| crystal | space group | theory | molar heat capacity C_p at room temperature using a machine-learning force field [J/(mol K)] |
|---|---|---|---|
| cubic NaLa3O4 | Pm-3m | a learned potential, quasi-harmonic to first order, at constant pressure, on a structure that the potential relaxed and DFT didn't | 179.2 |